First-principles data

| Crystal | Symmetry | System | Theory | Remark | Result | lab value |
|---|---|---|---|---|---|---|
| zinc oxide (ZnO) | - | O vacancy diffusion, doubly positive | HSE06 | not checked against measurements | migration barrier (one hop, over the second shortest distance, 3.24 Å) 1.34 eV | - |
| tetragonal Ag₅AuBa₈ | I-4 | - | r2SCAN | - | nearest neighbours (Ba–Au) 3.30 Å; nearest neighbours (Ba–Ag) 3.35 Å | - |
| orthorhombic BiCeLiS₄ | Imma | - | r2SCAN+rVV10 | - | nearest neighbours (Li–S) 2.56 Å; nearest neighbours (Ce–S) 2.70 Å; nearest neighbours (Bi–S) 2.80 Å | - |
| C15H8BrNS2 | P-1 | - | r2SCAN+rVV10 | - | electron density of states mass 4.7 m_e; effective density of conduction states at 300 K 2.6e+20 per cm³; distance to the next conduction band 0.12 eV; hole mass 5.1 m_e; hole density of states mass 6.2 m_e; effective density of valence states at 300 K 3.9e+20 per cm³ | - |
| monoclinic ordered CuBSe₀.₅S₁.₅ | C2 | - | r2SCAN | - | largest Pockels coefficient 0.92 pm/V; largest n3r 20.7 pm/V; largest n3r over the permittivity along the field 2.25 pm/V | - |
| AlAs/GaAs interface on a (001) GaAs₀.₄₃₇₅P₀.₅₆₂₅ substrate | - | - | HSE06 + spin-orbit coupling | - | electron barrier from the first layer into the second 0.252 eV; hole barrier from the first layer into the second -0.614 eV; theoretical first layer's gap 1.78 eV; theoretical second layer's gap 1.42 eV | the interface of GaAs with AlAs: conduction band offset = 0.29 eV (AlAs's edge is the higher, 300 K), valence band offset = 0.5 eV (in size) |
| hexagonal FeHf₆Sn₂ | P-62m | - | r2SCAN | - | electrons per atom (filled shells, Hf 5d) 3.1; band centre from the Fermi level (filled shells, Hf 5d) -1.76 eV; electrons per atom (filled shells, Fe 3d) 6.8; band centre from the Fermi level (filled shells, Fe 3d) -2.03 eV; electrons per atom (filled shells, Sn 5s) 1.3; band centre from the Fermi level (filled shells, Sn 5s) -8.12 eV | - |
| tetragonal Ir₅P₅Ta₄ | I-4 | at 4 GPa | HSE06 | doubtful | electron effective mass 0.49 m_e | - |